ordered LiBr0.5I0.5 (R3m)
functional: GGA-PBEsol
unit cell volume (hexagonal axes): 341.0 Å³
number of atoms in the cell: 12
volume per atom: 28.41 Å³